Calculated properties

formula & space group & method & result \\
\hline
rhombohedral Sc$_8$Ge$_3$PS$_4$ & R$\bar{3}$m, #166 & r²SCAN & imaginary part of the dielectric constant due to interband transitions at 3 eV 9.5; imaginary part of the dielectric constant due to interband transitions at 5 eV 6.8 \\
DyNi2Si2 & I4/mmm & r²SCAN & imaginary part of the dielectric constant due to interband transitions at 0.5 eV 53; imaginary part of the dielectric constant due to interband transitions at 0.75 eV 42; imaginary part of the dielectric constant due to interband transitions at 1 eV 24; imaginary part of the dielectric constant due to interband transitions at 1.25 eV 15; imaginary part of the dielectric constant due to interband transitions at 1.5 eV 13; imaginary part of the dielectric constant due to interband transitions at 2 eV 9.5 \\
rhombohedral Zn$_8$CuCa$_3$ & R3m, #160 & r²SCAN & imaginary part of the dielectric constant due to interband transitions at 0.5 eV 113; imaginary part of the dielectric constant due to interband transitions at 0.75 eV 60; imaginary part of the dielectric constant due to interband transitions at 1 eV 49; imaginary part of the dielectric constant due to interband transitions at 1.25 eV 41; imaginary part of the dielectric constant due to interband transitions at 1.5 eV 27; imaginary part of the dielectric constant due to interband transitions at 2 eV 18 \\
AuCu3-type In$_3$Yb & - & r²SCAN & imaginary part of the dielectric constant due to interband transitions at 3 eV 6.4; imaginary part of the dielectric constant due to interband transitions at 5 eV 4.9 \\